Simulation summary

With PET-OMat-S (machine-learned potential), we obtain for NiAgCu₂In₂ [P3m1, trigonal] a cell volume V (Z = 1) of 94.67 Å³ and a volume per atom of 15.78 Å³.
With PET-OMat-S (machine-learned potential), we obtain for In2Al3As5 [R3m] a cell volume V (hexagonal axes, 30 atoms) of 775.4 Å³.
With DFT-PBEsol, we obtain for Zr4TiIn5 [P4/mmm] a cell volume V of 206.8 Å³ and a number of formula units Z of 1.
Calculations on Rb2Tl2CdBr6 [C2/m] with r2SCAN+rVV10 yield a cell volume V of 808.1 Å³ and a number of formula units Z of 2.
Calculations on SnPtS₃Se [P3m1, trigonal] with optB88-vdW yield a cell volume V of 134.2 Å³ and a number of formula units Z of 1.
Calculations on La4S5O [Cm] with DFT-PBE yield a cell volume V (Z = 2) of 515.1 Å³.
With DFT-PBEsol, we obtain for Nb4CP3 [Pmmm] a cell volume V (Z = 1) of 118.0 Å³.
Calculations on Sr₃SbBr₃ [I4₁32, cubic] with r2SCAN+rVV10 yield a cell volume V of 2099 Å³ and a number of formula units Z of 8.